Simulation summary

Formula	Space group	Theory	Result
MoSn₂TlF₈	P1̄	r2SCAN+U	effective density of states in the valence band at 300 K 3.4e+19 cm^-3; ΔE to next VB (same spin) 0.30 eV; energy distance to the opposite-spin VBM 0.39 eV
C24H32FeN2O10	P-1	r2SCAN+rVV10	effective density of states in the valence band at 300 K 5.1e+20 cm^-3; ΔE to next VB (same spin) 2.26 eV; energy distance to the opposite-spin VBM 1.50 eV
Rb₂Pu₃O₁₄Se₂	P1̄	DFT (r2SCAN)	effective density of states in the valence band at 300 K 3e+20 cm^-3; ΔE to next VB (same spin) 0.07 eV; energy distance to the opposite-spin VBM 0.47 eV
PuBaO₄	Pbcm	DFT (r2SCAN)	effective density of states in the valence band at 300 K 9.3e+20 cm^-3; ΔE to next VB (same spin) 0.00 eV; energy distance to the opposite-spin VBM 0.98 eV
Cr3SeI4Cl3	P3m1	r2SCAN+U+rVV10	effective density of states in the valence band at 300 K 6.2e+19 cm^-3; ΔE to next VB (same spin) 0.00 eV; energy distance to the opposite-spin VBM 0.10 eV
MnNa₃Br₆	C2/c	r2SCAN+U+rVV10	effective density of states in the valence band at 300 K 1.5e+20 cm^-3; ΔE to next VB (same spin) 0.00 eV; energy distance to the opposite-spin VBM 0.59 eV
MnO₂	Fd3̄m	r2SCAN+U	effective density of states in the valence band at 300 K 1.9e+21 cm^-3; ΔE to next VB (same spin) 0.00 eV; energy distance to the opposite-spin VBM 0.25 eV
MnNiAc₂O₆	C2/m	r2SCAN+U	effective density of states in the valence band at 300 K 1.7e+20 cm^-3; ΔE to next VB (same spin) 0.00 eV; energy distance to the opposite-spin VBM 0.60 eV
K2Cu5(OH)4Cl8·2H2O	Pc	DFT (r2SCAN)	effective density of states in the valence band at 300 K 2.7e+20 cm^-3; ΔE to next VB (same spin) 0.00 eV; energy distance to the opposite-spin VBM 0.02 eV
C16H14Br2CuN2O4	C2/c	r2SCAN+rVV10	effective density of states in the valence band at 300 K 1.6e+20 cm^-3; ΔE to next VB (same spin) 0.00 eV; energy distance to the opposite-spin VBM 0.05 eV
NbCo₃O₈	P1	r2SCAN+U	effective density of states in the valence band at 300 K 5.5e+20 cm^-3; ΔE to next VB (same spin) 0.00 eV; energy distance to the opposite-spin VBM 0.01 eV
FeCoCuF₆	P4₂nm	r2SCAN+U	effective density of states in the valence band at 300 K 1e+21 cm^-3; ΔE to next VB (same spin) 0.00 eV; energy distance to the opposite-spin VBM 1.03 eV
PuCoPb₂O₆	C2/m	r2SCAN+U	effective density of states in the valence band at 300 K 1e+20 cm^-3; ΔE to next VB (same spin) 0.38 eV; energy distance to the opposite-spin VBM 0.19 eV
NbCrBiO₆	Cmm2	r2SCAN+U	effective density of states in the valence band at 300 K 7.6e+19 cm^-3; ΔE to next VB (same spin) 0.42 eV; energy distance to the opposite-spin VBM 0.27 eV
VErF₆	Fm3̄m	r2SCAN+U	effective density of states in the valence band at 300 K 1.5e+21 cm^-3; ΔE to next VB (same spin) 0.00 eV
CrAlLa₂S₆	P2₁/c	DFT (r2SCAN)	effective density of states in the valence band at 300 K 6.7e+19 cm^-3; ΔE to next VB (same spin) 0.00 eV; energy distance to the opposite-spin VBM 0.01 eV